Crystal  Functional  Remark  n-type Schottky barrier height [eV]  p-type Schottky barrier height [eV]
Sr/GaP(110) interface  r2SCAN with HSE06 band edges  this method failed a lab check: a barrier's change between two contacts on one III–V crystal; this method failed a lab check: a barrier's change between two nitrides or other such compounds on Si or Ge  1.07  1.16